According to DFT-r2SCAN, AgCrZrS₄ (P2/m) (at 300 kelvin) has a lattice thermal conductivity (kL) of 1.3 W m⁻¹ K⁻¹, an isotopically pure lattice thermal conductivity of 1.3 W m⁻¹ K⁻¹, a lattice thermal conductivity at a crystallite size of 100 nm of 1.2 W m⁻¹ K⁻¹, a phononic thermal diffusivity of 0.70 mm²/s, an isochoric heat capacity Cv of 1.84 MJ/(m³ K) and a Cv-weighted anharmonic phonon linewidth as % of frequency of 5.1. At the DFT-r2SCAN level, Al₃O₃N (Pnma) (at 300 kelvin) shows a lattice thermal conductivity (kL) of 41 W m⁻¹ K⁻¹, an isotopically pure lattice thermal conductivity of 41 W m⁻¹ K⁻¹, a lattice thermal conductivity at a crystallite size of 100 nm of 19 W m⁻¹ K⁻¹, a phononic thermal diffusivity of 14 mm²/s, an isochoric heat capacity Cv of 2.89 MJ/(m³ K) and a Cv-weighted anharmonic phonon linewidth as % of frequency of 0.65. According to DFT-r2SCAN, LaAlTeO6 (P-31c) (at 600 K) has a κL along a of 4.3 W m⁻¹ K⁻¹, a lattice thermal conductivity κl in the b direction of 4.3 W m⁻¹ K⁻¹ and a lattice part of the thermal conductivity along c of 3.2 W m⁻¹ K⁻¹. According to r2SCAN+U, MgMnO₃ (Pnma) (at 300 kelvin) has a κL along a of 6.9 W m⁻¹ K⁻¹, a lattice thermal conductivity κl in the b direction of 8.1 W m⁻¹ K⁻¹ and a lattice part of the thermal conductivity along c of 6.6 W m⁻¹ K⁻¹. At the DFT-r2SCAN level, BaHo₂CuO₅ (Pnma) (at 300 kelvin) shows a lattice thermal conductivity (kL) of 4.5 W m⁻¹ K⁻¹, an isotopically pure lattice thermal conductivity of 4.5 W m⁻¹ K⁻¹, a lattice thermal conductivity at a crystallite size of 100 nm of 2.9 W m⁻¹ K⁻¹, a phononic thermal diffusivity of 1.7 mm²/s, an isochoric heat capacity Cv of 2.58 MJ/(m³ K) and a Cv-weighted anharmonic phonon linewidth as % of frequency of 2.1. According to r2SCAN+rVV10, Fe₂SeS (P4mm) (at 300 kelvin) has a κL along a of 8.9 W m⁻¹ K⁻¹, a lattice thermal conductivity κl in the b direction of 8.9 W m⁻¹ K⁻¹ and a lattice part of the thermal conductivity along c of 1.6 W m⁻¹ K⁻¹. At the DFT-r2SCAN level, Ti₃AlC₄ (Pm3̄m) (at 600 kelvin) (remark: metallic, and in good metals electrons carry most of the heat; by r2SCAN, their part is 43 W/(m K) at 300 K; the lattice part leaves out scattering by electrons, so may be too high) shows a lattice thermal conductivity (kL) of 12 W m⁻¹ K⁻¹, an isotopically pure lattice thermal conductivity of 12 W m⁻¹ K⁻¹, a lattice thermal conductivity at a crystallite size of 100 nm of 9.2 W m⁻¹ K⁻¹, a phononic thermal diffusivity of 3.2 mm²/s, an isochoric heat capacity Cv of 3.75 MJ/(m³ K) and a Cv-weighted anharmonic phonon linewidth as % of frequency of 1.9. According to DFT-r2SCAN, Mg₅Si₂O₈F₂ (P2₁/c) (at 600 kelvin) has a lattice thermal conductivity (kL) of 4.7 W m⁻¹ K⁻¹, an isotopically pure lattice thermal conductivity of 4.8 W m⁻¹ K⁻¹, a lattice thermal conductivity at a crystallite size of 100 nm of 4.0 W m⁻¹ K⁻¹, a phononic thermal diffusivity of 1.3 mm²/s, an isochoric heat capacity Cv of 3.54 MJ/(m³ K) and a Cv-weighted anharmonic phonon linewidth as % of frequency of 3.0. At the r2SCAN+U level, La2FeCrO6 (P21/c) (at 600 K) shows a lattice thermal conductivity (kL) of 2.6 W m⁻¹ K⁻¹, an isotopically pure lattice thermal conductivity of 2.6 W m⁻¹ K⁻¹, a lattice thermal conductivity at a crystallite size of 100 nm of 2.0 W m⁻¹ K⁻¹, a phononic thermal diffusivity of 0.79 mm²/s, an isochoric heat capacity Cv of 3.24 MJ/(m³ K) and a Cv-weighted anharmonic phonon linewidth as % of frequency of 5.4. According to r2SCAN+U, Cu₂FeAsO₆ (P1) (at 600 kelvin) has a lattice thermal conductivity (kL) of 3.3 W m⁻¹ K⁻¹, an isotopically pure lattice thermal conductivity of 3.3 W m⁻¹ K⁻¹, a lattice thermal conductivity at a crystallite size of 100 nm of 2.8 W m⁻¹ K⁻¹, a phononic thermal diffusivity of 0.84 mm²/s, an isochoric heat capacity Cv of 3.91 MJ/(m³ K) and a Cv-weighted anharmonic phonon linewidth as % of frequency of 5.3. At the r2SCAN+U level, double perovskite La₂CoMnO₆ (P2₁/c) (at 300 kelvin) shows a κL along a of 4.9 W m⁻¹ K⁻¹, a lattice thermal conductivity κl in the b direction of 4.2 W m⁻¹ K⁻¹ and a lattice part of the thermal conductivity along c of 4.4 W m⁻¹ K⁻¹. At the r2SCAN+rVV10 level, Ba3Sc2S6 (I4/mmm) (at 300 K) shows a κL along a of 2.5 W m⁻¹ K⁻¹, a lattice thermal conductivity κl in the b direction of 2.5 W m⁻¹ K⁻¹ and a lattice part of the thermal conductivity along c of 1.3 W m⁻¹ K⁻¹. According to r2SCAN+rVV10, BaGeSiS₄ (P2₁/m) (at 300 kelvin) has a κL along a of 1.7 W m⁻¹ K⁻¹, a lattice thermal conductivity κl in the b direction of 2.7 W m⁻¹ K⁻¹ and a lattice part of the thermal conductivity along c of 1.3 W m⁻¹ K⁻¹. At the DFT-r2SCAN level, BaSrMgSi₂O₇ (P2₁) (at 300 kelvin) shows a lattice thermal conductivity (kL) of 2.7 W m⁻¹ K⁻¹, an isotopically pure lattice thermal conductivity of 2.7 W m⁻¹ K⁻¹, a lattice thermal conductivity at a crystallite size of 100 nm of 2.0 W m⁻¹ K⁻¹, a phononic thermal diffusivity of 1.3 mm²/s, an isochoric heat capacity Cv of 2.02 MJ/(m³ K) and a Cv-weighted anharmonic phonon linewidth as % of frequency of 2.5. According to r2SCAN+rVV10, Cs₃BAs₂ (C2/c) (at 300 kelvin) has a lattice thermal conductivity (kL) of 0.41 W m⁻¹ K⁻¹, an isotopically pure lattice thermal conductivity of 0.41 W m⁻¹ K⁻¹, a lattice thermal conductivity at a crystallite size of 100 nm of 0.35 W m⁻¹ K⁻¹, a phononic thermal diffusivity of 0.42 mm²/s, an isochoric heat capacity Cv of 0.99 MJ/(m³ K) and a Cv-weighted anharmonic phonon linewidth as % of frequency of 5.5. At the DFT-r2SCAN level, Y₂CSe (R3̄m) (at 300 kelvin) shows a κL along a of 9.5 W m⁻¹ K⁻¹, a lattice thermal conductivity κl in the b direction of 9.5 W m⁻¹ K⁻¹ and a lattice part of the thermal conductivity along c of 9.8 W m⁻¹ K⁻¹. At the DFT-r2SCAN level, monoclinic Ta₆S (at 600 kelvin) (remark: metallic, and in good metals electrons carry most of the heat; the lattice part leaves out scattering by electrons, so may be too high) shows a lattice thermal conductivity (kL) of 3.4 W m⁻¹ K⁻¹, an isotopically pure lattice thermal conductivity of 3.4 W m⁻¹ K⁻¹, a lattice thermal conductivity at a crystallite size of 100 nm of 2.4 W m⁻¹ K⁻¹, a phononic thermal diffusivity of 1.4 mm²/s, an isochoric heat capacity Cv of 2.33 MJ/(m³ K) and a Cv-weighted anharmonic phonon linewidth as % of frequency of 1.3. At the DFT-r2SCAN level, Ca3BN3 (P4/mmm) (at 600 K) shows a lattice thermal conductivity (kL) of 4.7 W m⁻¹ K⁻¹, an isotopically pure lattice thermal conductivity of 4.8 W m⁻¹ K⁻¹, a lattice thermal conductivity at a crystallite size of 100 nm of 4.0 W m⁻¹ K⁻¹, a phononic thermal diffusivity of 1.8 mm²/s, an isochoric heat capacity Cv of 2.57 MJ/(m³ K) and a Cv-weighted anharmonic phonon linewidth as % of frequency of 4.2. At the DFT-r2SCAN level, SrRuN3 (P2/m) (at 600 K) (remark: metallic, and in good metals electrons carry most of the heat; the lattice part leaves out scattering by electrons, so may be too high) shows a lattice thermal conductivity (kL) of 1.7 W m⁻¹ K⁻¹, an isotopically pure lattice thermal conductivity of 1.7 W m⁻¹ K⁻¹, a lattice thermal conductivity at a crystallite size of 100 nm of 1.5 W m⁻¹ K⁻¹, a phononic thermal diffusivity of 0.67 mm²/s, an isochoric heat capacity Cv of 2.56 MJ/(m³ K) and a Cv-weighted anharmonic phonon linewidth as % of frequency of 5.9. At the r2SCAN+U level, Mg₂Mn₂Ta₂O₉ (P3̄c1) (at 300 kelvin) shows a lattice thermal conductivity (kL) of 5.5 W m⁻¹ K⁻¹, an isotopically pure lattice thermal conductivity of 5.5 W m⁻¹ K⁻¹, a lattice thermal conductivity at a crystallite size of 100 nm of 3.5 W m⁻¹ K⁻¹, a phononic thermal diffusivity of 1.9 mm²/s, an isochoric heat capacity Cv of 2.82 MJ/(m³ K) and a Cv-weighted anharmonic phonon linewidth as % of frequency of 2.3. According to DFT-r2SCAN, NdCrS₃ (Pnma) (at 300 kelvin) has a κL along a of 3.2 W m⁻¹ K⁻¹, a lattice thermal conductivity κl in the b direction of 7.7 W m⁻¹ K⁻¹ and a lattice part of the thermal conductivity along c of 3.8 W m⁻¹ K⁻¹. At the r2SCAN+rVV10 level, MnAl2Te4 (I-4) (at 600 K) shows a κL along a of 2.0 W m⁻¹ K⁻¹, a lattice thermal conductivity κl in the b direction of 2.0 W m⁻¹ K⁻¹ and a lattice part of the thermal conductivity along c of 2.5 W m⁻¹ K⁻¹. According to DFT-r2SCAN, AgGaGeO4 (I-4) (at 600 K) has a lattice thermal conductivity (kL) of 1.3 W m⁻¹ K⁻¹, an isotopically pure lattice thermal conductivity of 1.3 W m⁻¹ K⁻¹, a lattice thermal conductivity at a crystallite size of 100 nm of 1.2 W m⁻¹ K⁻¹, a phononic thermal diffusivity of 0.51 mm²/s, an isochoric heat capacity Cv of 2.58 MJ/(m³ K) and a Cv-weighted anharmonic phonon linewidth as % of frequency of 7.3. According to DFT-r2SCAN, Sr3Ag2Fe2O5Se2 (I4/mmm) (at 300 K) has a lattice thermal conductivity (kL) of 1.6 W m⁻¹ K⁻¹, an isotopically pure lattice thermal conductivity of 1.6 W m⁻¹ K⁻¹, a lattice thermal conductivity at a crystallite size of 100 nm of 1.5 W m⁻¹ K⁻¹, a phononic thermal diffusivity of 0.69 mm²/s, an isochoric heat capacity Cv of 2.28 MJ/(m³ K) and a Cv-weighted anharmonic phonon linewidth as % of frequency of 7.4. According to r2SCAN+rVV10, Ga2TeSe2 (Cc) (at 300 K) has a κL along a of 2.9 W m⁻¹ K⁻¹, a lattice thermal conductivity κl in the b direction of 2.2 W m⁻¹ K⁻¹ and a lattice part of the thermal conductivity along c of 3.6 W m⁻¹ K⁻¹. At the DFT-r2SCAN level, Rb₃TlIn₂O₆ (C2/m) (at 300 kelvin) shows a κL along a of 5.0 W m⁻¹ K⁻¹, a lattice thermal conductivity κl in the b direction of 4.7 W m⁻¹ K⁻¹ and a lattice part of the thermal conductivity along c of 4.0 W m⁻¹ K⁻¹. According to DFT-r2SCAN, CuZnRhF6 (P42nm) (at 300 K) has a lattice thermal conductivity (kL) of 3.0 W m⁻¹ K⁻¹, an isotopically pure lattice thermal conductivity of 3.1 W m⁻¹ K⁻¹, a lattice thermal conductivity at a crystallite size of 100 nm of 2.5 W m⁻¹ K⁻¹, a phononic thermal diffusivity of 1.0 mm²/s, an isochoric heat capacity Cv of 3.00 MJ/(m³ K) and a Cv-weighted anharmonic phonon linewidth as % of frequency of 4.5. According to DFT-r2SCAN, La₂Fe₂S₅ (Cmc2₁) (at 300 kelvin) has a κL along a of 0.93 W m⁻¹ K⁻¹, a lattice thermal conductivity κl in the b direction of 0.82 W m⁻¹ K⁻¹ and a lattice part of the thermal conductivity along c of 0.72 W m⁻¹ K⁻¹. At the DFT-r2SCAN level, Mg2ScCr3Se8 (R-3m) (at 600 K) shows a κL along a of 4.3 W m⁻¹ K⁻¹, a lattice thermal conductivity κl in the b direction of 4.3 W m⁻¹ K⁻¹ and a lattice part of the thermal conductivity along c of 4.6 W m⁻¹ K⁻¹. According to r2SCAN+rVV10, K₂YbMgBi₂ (P4̄m2) (at 600 kelvin) has a κL along a of 0.91 W m⁻¹ K⁻¹, a lattice thermal conductivity κl in the b direction of 0.91 W m⁻¹ K⁻¹ and a lattice part of the thermal conductivity along c of 0.47 W m⁻¹ K⁻¹. At the r2SCAN+U level, InAlCr2O6 (R3) (at 300 K) shows a κL along a of 16 W m⁻¹ K⁻¹, a lattice thermal conductivity κl in the b direction of 16 W m⁻¹ K⁻¹ and a lattice part of the thermal conductivity along c of 16 W m⁻¹ K⁻¹. At the r2SCAN+rVV10 level, Cs₂GeCl₆ (Fm3̄m) (at 300 kelvin) shows a lattice thermal conductivity (kL) of 1.0 W m⁻¹ K⁻¹, an isotopically pure lattice thermal conductivity of 1.0 W m⁻¹ K⁻¹, a lattice thermal conductivity at a crystallite size of 100 nm of 0.84 W m⁻¹ K⁻¹, a phononic thermal diffusivity of 0.75 mm²/s, an isochoric heat capacity Cv of 1.35 MJ/(m³ K) and a Cv-weighted anharmonic phonon linewidth as % of frequency of 4.4.